## Zr4C3N in Pm-3m
r2SCAN meta-GGA results
temperature coefficient of resistivity at 300 K: 0.49 % per K
ρ(77 K): 1.1 micro-ohm cm
lowest 8 nm nanowire resistivity among the three axes at 300 K: 31 micro-ohm cm
current-weighted carrier mean free path ℓ (300 K): 11 nm
Drude momentum relaxation time at 300 K: 13 fs
electronic thermal conductivity from the Wiedemann–Franz law at 300 K: 42 W/m-K

## MgZr4Se8 in C2/m
r2SCAN meta-GGA results
energy width ΔE of the hyperbolic window: 0.78 eV
average interband ε₂ between 800 and 2500 nm: 0.49